We ran diode avalanche simulation with ionisation coefficients from HSE06-matched PBE bands and PBE phonons on Al3GaSb4 with a thickness of 1.55 µm and a doping concentration of 1 × 10¹⁵ cm⁻³ and found that its breakdown voltage (BV) is 40.0 V.